We ran r²SCAN on Pr4Si2O7Se3 [I4_1/amd] (remark: 4f levels left out) and found that its E_hull is 0.0 meV atom⁻¹ and its calculated density is 5.92 g/cm³. We ran r²SCAN with HSE06 band edges on As vacancy in YZnAsO [P4/nmm] (in the growth that favours it most) (remark: further charges may be stable) and found that its defect formation enthalpy with the Fermi energy at midgap is 1.32 eV. We ran r²SCAN+U+rVV10 on MnBr2 [R-3m] and found that its DOS effective mass m_d* of the conduction band is 5.3 mₑ, its effective density of states at the conduction band edge at room temperature is 3.1e+20 cm^-3, its ΔE to next CB (same spin) is 0.81 eV, its hole eff. mass is 2.4 mₑ, its valence-band density-of-states effective mass is 4.9 mₑ and its N_V (300 K) is 2.7e+20 cm^-3. When AgMn2Zr3 [P4/mmm] is calculated with r²SCAN, the real part of the dielectric function at 633 nm is -5.7 and the imaginary part of the dielectric constant at a wavelength of 633 nm is 20. When VAcAsO6 [P312] is calculated with r²SCAN+U, the electric field gradient (EFG) V_zz at arsenic nuclei is -0.07 ×10²¹ V/m², the quadrupole asymmetry parameter for arsenic is 0.73, the absolute value of the nuclear quadrupole coupling constant of arsenic is 0.523 MHz, the highest NQR transition frequency for As is 0.284 MHz, the electric field gradient (EFG) V_zz at oxygen nuclei is 7.62 ×10²¹ V/m² and the quadrupole asymmetry parameter for oxygen is 0.36. When PuSrCsCl6 [P-31c] is calculated with r²SCAN+rVV10, the separation of the two highest valence bands in the VBM spin channel is 0.00 eV and the energy separation between the spin-up and spin-down valence-band maxima is 2.65 eV. When the (100) surface of PdHo2BaO5 [P4/mbm] (top layer Ho, then 2 O, from the bulk band edges) is calculated with r²SCAN (remark: 4f levels left out), the CBM depth below vacuum is 0.62 eV. When CsNa2BiBr6 [R3] (+2.4% biaxial strain in the (0001) plane) is calculated with r²SCAN, the unit cell dimension a is 7.850 Å, the lattice constant c is 20.46 Å, the calculated density is 3.958 g/cm³, the average nearest-neighbour interatomic distance is 2.975 Å, the shortest Na–neighbor distance in the first coordination shell is 2.964 Å and the longest Na–neighbour distance in the first coordination sphere is 3.090 Å. When BiHoNa2S4 [P2/m] is calculated with r²SCAN, the average volume per atom is 23.1 Å3/atom. We ran r²SCAN on Zr4GaC3 [P63/mmc] and found that its pressure dependence ∂ν_i/∂P of the highest-frequency vibration is 3.8 cm-1/GPa, its Grüneisen parameter of the highest-frequency mode is 1.01, its minimum Grüneisen coefficient of vibrational modes with wavenumbers of at least 50 cm-1 is 1.0 and its bulk modulus (K) is 168 GPa. When the CaF2(111)/TeO3(10-11) interface is calculated with r²SCAN+rVV10, the work of separation (WoS) is 1.04 J m-2, the minimum distance across the interface d_min is 1.92 Å and the dipole-induced potential shift at the interface is -1.62 eV. When Cu5Zr [F-43m] is calculated with r²SCAN, the electronic DOS at the Fermi energy is 0.63 per eV per atom. We ran r²SCAN with spin–orbit coupling on p-type transport in BiPdNd [F-43m] (remark: The undoped crystal's own electrons and holes change the coefficient by 10 μV/K or more up to 10¹⁹ per cm³ at 300 K, up to 10¹⁹ at 600 K and up to 10²⁰ at 900 K, and the second set's often at heavier doping and lower temperature too. Those values, of which some even have their sign reversed, hang on the gap, and on giving electrons and holes the same relaxation time. In the DFT code and without spin-orbit coupling, HSE06 gives these bands a gap of 0.35 eV) and found that its (S²σ/τ)_max at room temperature is 4.2 ×10¹⁰ W/(m K² s), its (S²σ/τ)_max at T = 600 K is 11 ×10¹⁰ W/(m K² s) and its (S²σ/τ)_max at T = 900 K is 18 ×10¹⁰ W/(m K² s). We ran r²SCAN on SrLi2GeS4 [I-42m] (remark: no self-trapped carrier was found) and found that its self-trapping energy E_ST of a hole is 0.00 eV. When NiPd2IrSi4 [Pm] is calculated with r²SCAN, the ΔH_f is -0.56 eV per atom. When amorphous germanium-silicon-selenium (29 at.% Ge, 33 at.% Si and 38 at.% Se) is calculated with r²SCAN with HSE06's shift (remark: a learned potential made the glass; this method failed a lab check: Tauc gap, between like materials), the calculated Tauc-plot optical bandgap is 1.06 eV. We ran r²SCAN on BaSnO6H6 [P2_1/c] and found that its electric field gradient (EFG) V_zz at barium nuclei is 8.71 ×10²¹ V/m², its quadrupole asymmetry parameter for barium is 0.11, its absolute value of the nuclear quadrupole coupling constant of barium is 49.7 MHz and its highest NQR transition frequency for Ba is 24.9 MHz. When p-type transport in ZnCu2GeSe2S2 [Fmm2] is calculated with r²SCAN with spin–orbit coupling (remark: The undoped crystal's own electrons and holes change the coefficient by 10 μV/K or more up to 10¹⁸ per cm³ at 600 K and up to 10¹⁹ at 900 K, and the second set's often at heavier doping and lower temperature too. Those values, of which some even have their sign reversed, hang on the gap, and on giving electrons and holes the same relaxation time. r2SCAN usually makes a gap too narrow. HSE06 gives these bands a gap of 1.13 eV), the (S²σ/τ)_max at room temperature is 14 ×10¹⁰ W/(m K² s), the (S²σ/τ)_max at T = 600 K is 46 ×10¹⁰ W/(m K² s) and the (S²σ/τ)_max at T = 900 K is 75 ×10¹⁰ W/(m K² s). When the (102) surface of CuHgZnAlS4 [I-4] is calculated with r²SCAN+rVV10, the surface energy γ is 0.67 J m-2. We ran GGA-PBEsol on Li3SiF7 [Cm] and found that its d_avg (Li site to first-shell neighbours) is 2.329 Å. When Bi3TlF10 [Fm-3m] is calculated with r²SCAN shifted to the HSE06 gap, the zero-frequency electronic refractive index is 1.82, the high-frequency dielectric constant ε_∞ is 3.32, the RI at 589 nm is 1.85, the V_d is 36, the direct optical absorption onset E_onset at 1 μm⁻¹ is 5.83 eV and the calculated offset of the absorption onset above the band gap is 0.07 eV. When the MgO(100)/LiB3O5(100) interface is calculated with r²SCAN+rVV10 with HSE06 band edges, the valence-band offset (MgO minus LiB3O5) is 1.79 eV and the conduction-band offset (MgO minus LiB3O5) is 0.0652 eV. When Zn2CuNiPd2Ti2 [P-4m2] is calculated with GGA-PBEsol, the ΔH_f is -0.42 eV per atom. We ran DD-RSH-CAM on an As vacancy in Sn2Ca5As6 [Pbam] (4h site at (0.07, 0.39, 0.5)) (remark: further charges may be stable) and found that its (+1/0) thermodynamic transition level above the valence band edge is 0.84 eV and its (+1/0) thermodynamic transition level below the conduction band edge is 0.00 eV. When conduction electrons in CdHgTeS [R3m] is calculated with HSE06 with spin–orbit coupling, the max. power factor/τ (Seebeck magnitude ≥ 100 μV/K, T = 900 K) is 4.5 ×10¹⁰ W/(m K² s). We ran r²SCAN on InPtLi2 [F-43m] and found that its imaginary part of the interband dielectric function at 3 eV is 5.3 and its imaginary part of the interband dielectric function at 5 eV is 6.3. We ran r²SCAN on BiNaRb2F6 [Fm-3m] and found that its minimum Na–F interatomic distance is 2.24 Å, its minimum Bi–F interatomic distance is 2.25 Å and its minimum Rb–F interatomic distance is 3.18 Å. We ran r²SCAN on TiZrSbP [P-6m2] and found that its Fermi-level DOS projected onto Zr 4d orbitals (per eV per Zr atom) is 0.39, its Fermi-level DOS projected onto Ti 3d orbitals (per eV per Ti atom) is 0.68, its Fermi-level DOS projected onto Sb 5s orbitals (per eV per Sb atom) is 0.006, its Fermi-level DOS projected onto Sb 5p orbitals (per eV per Sb atom) is 0.045 and its Fermi-level DOS projected onto P 3p orbitals (per eV per P atom) is 0.023. We ran GGA-PBEsol on InAl3Se4 [Pm-3m] (-0.8% axial strain in the [110] direction) (remark: doubtful) and found that its density of states N(E) averaged over approximately E_F ± 0.2 eV is 0.491 states/eV per atom. We ran r²SCAN on Zn2Mg3Sr2 [C2/m] and found that its unscreened Drude plasma frequency ħω_p is 4.52 eV, its lowest of the three principal unscreened plasma energies is 3.38 eV, its lowest-energy plasmon is 10.07 eV, its quasi-static Q_LSPR (−ε_1/ε_2) at 633 nm is 1.2, its absorptance averaged over the solar spectrum in the opaque limit is 28 % and its luminous transmittance T_lum for a 10 nm thin film is 37 %. When Au5RhSc6 [Cmmm] is calculated with r²SCAN, the shear modulus G is 38.4 GPa, the Young's modulus is 104 GPa, the Poisson coefficient is 0.35, the calculated density is 9.91 g/cm³ and the inverse volume compressibility is 118 GPa. When Zn4SeSTe2 [Aem2] is calculated with PET-MAD-S 1.6+D3(BJ) (machine-learned potential), the bulk modulus B is 58 GPa.